DFT results

r²SCAN+rVV10 run on AgBa₂NRu (#123) finished: EFG tensor eigenvalue Vzz for Ba = -21.4 ×10²¹ V/m², Ba quadrupolar asymmetry parameter ηQ = 0.10, magnitude of the Ba quadrupole coupling constant = 122 MHz, position of the highest-frequency peak in the barium NQR spectrum = 61.2 MHz, EFG tensor eigenvalue Vzz for Ru = -22.9 ×10²¹ V/m², Ru quadrupolar asymmetry parameter ηQ = 0.00
r2SCAN run on BaNi₉P₅ (#194) finished: EFG tensor eigenvalue Vzz for Ba = -2.44 ×10²¹ V/m², Ba quadrupolar asymmetry parameter ηQ = 0.00, magnitude of the Ba quadrupole coupling constant = 13.9 MHz, position of the highest-frequency peak in the barium NQR spectrum = 6.96 MHz